DFT results

InNi2Zr2Sb (001) surface (I-42d), terminated by 2 Ni, with Zr2InSb beneath, from the bulk band edges / r2SCAN / conduction band minimum below the vacuum level: 3.88 eV
Li3AcBi2 (P-3m1), (11-20) surface, 4.8 Å film / HSE06 / conduction band minimum below the vacuum level: 2.74 eV
CuCo4GaS8 (F-43m), (110) surface, ending in half a plane of S over CuCo2GaS4, from the bulk band edges / HSE06 / conduction band minimum below the vacuum level: 5.15 eV
Gd(NO3)(OH)2 (P21), (10-1) surface, ending in half a plane of O over N (out of NO), O (out of GdO), O, Gd (out of GdO), O (out of NO), H, H, half a plane of O and 2 O, from the bulk band edges / r2SCAN+rVV10 / conduction band minimum below the vacuum level: 4.37 eV
diindium pentatelluride (In2Te5) (C2/m), 2D form, 4L / HSE06+D3 / conduction band minimum below the vacuum level: 3.88 eV
BaMo2P4O14 (010) surface (C2/c), terminated by 2 O (out of 6 O), with a half-occupied layer of Ba, 2 P, 4 O (out of 6 O) and 2 O beneath, from the bulk band edges / r2SCAN+U / conduction band minimum below the vacuum level: 1.13 eV
Sr6SeTe5 (010) surface (C2/m), film 20.8 angstroms in thickness / PBEsol / conduction band minimum below the vacuum level: 2.94 eV
spinel ZIS (211) surface, terminated by a half-occupied layer of InS2, with ZnInS2 beneath, from the bulk band edges / HSE06 / conduction band minimum below the vacuum level: 5.41 eV
Li3NbO4 (I-43m), (100) surface, ending in Li3O3 over NbO, from the bulk band edges / r2SCAN / conduction band minimum below the vacuum level: 2.10 eV
PbCrO4B (001) surface (Pnma), Pb-terminated, with B, 2 O and O beneath, from the bulk band edges / HSE06 / conduction band minimum below the vacuum level: 1.14 eV
Zn2O5S (20-1) surface (C2/m), O-terminated, with 2 Zn beneath, from the bulk band edges / r2SCAN / conduction band minimum below the vacuum level: 4.07 eV
Sr2LaCu2GaO7 (Ima2), (100) surface, ending in half a plane of La over 2 O, from the bulk band edges / HSE06 (remark: The ionisation energy lies outside the usual range, so it may be wrong) / conduction band minimum below the vacuum level: -0.61 eV
CoCuF4 (110) surface (Cmmm), F-terminated, with Cu beneath, from the bulk band edges / r2SCAN+U / conduction band minimum below the vacuum level: 6.51 eV
V2SiO4 (010) surface (Pnma), terminated by a half-occupied layer of V, with O beneath, from the bulk band edges / r2SCAN+U / conduction band minimum below the vacuum level: 1.59 eV
Au3RbSi (11-20) surface (R3m), film 6.8 angstroms in thickness / HSE06 / conduction band minimum below the vacuum level: 3.08 eV
Mn5O8 (110) surface (C2/m), O-terminated, with O and Mn beneath, from the bulk band edges / HSE06 / conduction band minimum below the vacuum level: 4.50 eV
Hf4ZrSe10, sheet / PBEsol / conduction band minimum below the vacuum level: 5.07 eV
InSiTe3, sheet, +3% biaxial strain in its plane / LDA / conduction band minimum below the vacuum level: 4.72 eV
GaK3Te3 (100) surface (P21/c), KTe-terminated, with K beneath, from the bulk band edges / HSE06 / conduction band minimum below the vacuum level: 2.11 eV
lanthanum dioxymonocyanamide (La2O2(CN2)) (P-3m1), (01-11) surface plane, O-terminated, with N beneath, from the bulk band edges / r2SCAN / conduction band minimum below the vacuum level: 1.31 eV
Ru2CaO6 (10-11) surface (P-31m), O-terminated, with O and Ru beneath, from the bulk band edges / r2SCAN / conduction band minimum below the vacuum level: 5.14 eV
palmierite-type Nb2Ba3O8 (01-15) surface (R-3m), O-terminated, with 2 O beneath, from the bulk band edges / r2SCAN / conduction band minimum below the vacuum level: 1.20 eV
Ca3Al2O6 (I4/mmm), (001) surface, ending in O over Ca, from the bulk band edges / HSE06 / conduction band minimum below the vacuum level: 0.93 eV
Cd4MgTe5 (001) surface (I-4m2), terminated by a half-occupied layer of Cd, with Te, Cd, Te, Cd, Te and Cd beneath, from the bulk band edges / HSE06 / conduction band minimum below the vacuum level: 3.76 eV
PtSn4S8Se2 (Cm), 2D form, 2L / HSE06+D3(BJ) (remark: doubtful: the reference from which the result counts may be unsound) / conduction band minimum below the vacuum level: 4.72 eV
chalcopyrite AgGaS2 (I-42d), (101) surface, ending in Ag over S, from the bulk band edges / r2SCAN / conduction band minimum below the vacuum level: 4.18 eV
Zn4B6O12Te (I-43m), (110) surface, ending in half a plane of B over 2 O, from the bulk band edges / HSE06 / conduction band minimum below the vacuum level: 1.86 eV
NbTbBa2O6 (001) surface (I4/m), O-terminated, with 2 Ba beneath, from the bulk band edges / r2SCAN (remark: 4f levels left out) / conduction band minimum below the vacuum level: 0.59 eV
kusachiite (copper bismuthate), (110) surface plane, terminated by a half-occupied layer of Bi, with 2 O beneath, from the bulk band edges / r2SCAN / conduction band minimum below the vacuum level: 2.61 eV
Ruddlesden-Popper Al2La2SrO7 (101) surface, AlO-terminated, with O beneath, from the bulk band edges / HSE06 / conduction band minimum below the vacuum level: 2.31 eV
ZnSr2O3 (001) surface (Pnma), Sr-terminated, with O beneath, from the bulk band edges / r2SCAN / conduction band minimum below the vacuum level: 0.46 eV
Na3GaB4O9 (P21/m), (001) surface, ending in GaO over 2 O, from the bulk band edges / r2SCAN / conduction band minimum below the vacuum level: 1.67 eV